Compound  Symmetry  Method  Result
GeNb3S6  P63/mcm  r2SCAN meta-GGA  1D u_rms(Ge) at 298 K 0.154 angstrom; 1D u_rms(Nb) at 298 K 0.066 angstrom; 1D u_rms(S) at 298 K 0.076 angstrom
Rb5TlCl6  C2/m  r²SCAN+rVV10  1D u_rms(Rb) at 298 K 0.168 angstrom; 1D u_rms(Tl) at 298 K 0.175 angstrom; 1D u_rms(Cl) at 298 K 0.175 angstrom
GeNaNd3S7  P63  r2SCAN meta-GGA  1D u_rms(Na) at 298 K 0.098 angstrom; 1D u_rms(Nd) at 298 K 0.086 angstrom; 1D u_rms(Ge) at 298 K 0.083 angstrom; 1D u_rms(S) at 298 K 0.089 angstrom
Nd2O2Se  P-3m1  r2SCAN meta-GGA  1D u_rms(Nd) at 298 K 0.067 angstrom; 1D u_rms(O) at 298 K 0.079 angstrom; 1D u_rms(Se) at 298 K 0.077 angstrom
CdSiN2  Pna21  r2SCAN meta-GGA  1D u_rms(Cd) at 298 K 0.074 angstrom; 1D u_rms(Si) at 298 K 0.054 angstrom; 1D u_rms(N) at 298 K 0.066 angstrom
Li2C2O4  P21/c  r2SCAN meta-GGA  1D u_rms(Li) at 298 K 0.146 angstrom; 1D u_rms(C) at 298 K 0.099 angstrom; 1D u_rms(O) at 298 K 0.123 angstrom
CrOCl  Pmmn  r²SCAN+U+rVV10  1D u_rms(Cr) at 298 K 0.071 angstrom; 1D u_rms(O) at 298 K 0.077 angstrom; 1D u_rms(Cl) at 298 K 0.108 angstrom
AlMnS4Y  Imma  r2SCAN meta-GGA  1D u_rms(Y) at 298 K 0.095 angstrom; 1D u_rms(Mn) at 298 K 0.122 angstrom; 1D u_rms(Al) at 298 K 0.088 angstrom; 1D u_rms(S) at 298 K 0.094 angstrom
SrMo2O5(SeO3)2  P-1  r²SCAN+rVV10  1D u_rms(Sr) at 298 K 0.103 angstrom; 1D u_rms(Mo) at 298 K 0.083 angstrom; 1D u_rms(Se) at 298 K 0.088 angstrom; 1D u_rms(O) at 298 K 0.111 angstrom
AlSiTe3  P-31m  r²SCAN+rVV10  1D u_rms(Al) at 298 K 0.121 angstrom; 1D u_rms(Si) at 298 K 0.108 angstrom; 1D u_rms(Te) at 298 K 0.110 angstrom
Br6Na2Tc  P21/c  r²SCAN+rVV10  1D u_rms(Na) at 298 K 0.205 angstrom; 1D u_rms(Tc) at 298 K 0.124 angstrom; 1D u_rms(Br) at 298 K 0.153 angstrom
GaIrRuTi  F-43m  r2SCAN meta-GGA  1D u_rms(Ti) at 298 K 0.057 angstrom; 1D u_rms(Ru) at 298 K 0.053 angstrom; 1D u_rms(Ir) at 298 K 0.052 angstrom; 1D u_rms(Ga) at 298 K 0.062 angstrom
L-SbOF  Pnma  r²SCAN+rVV10  1D u_rms(Sb) at 298 K 0.099 angstrom; 1D u_rms(O) at 298 K 0.125 angstrom; 1D u_rms(F) at 298 K 0.156 angstrom
Ge2Se3  R-3m  r²SCAN+rVV10  1D u_rms(Ge) at 298 K 0.112 angstrom; 1D u_rms(Se) at 298 K 0.100 angstrom
BeNa6S4  P63mc  r2SCAN meta-GGA  1D u_rms(Na) at 298 K 0.134 angstrom; 1D u_rms(Be) at 298 K 0.108 angstrom; 1D u_rms(S) at 298 K 0.106 angstrom
MgNiGe  Pnma  r2SCAN meta-GGA  1D u_rms(Mg) at 298 K 0.100 angstrom; 1D u_rms(Ni) at 298 K 0.090 angstrom; 1D u_rms(Ge) at 298 K 0.083 angstrom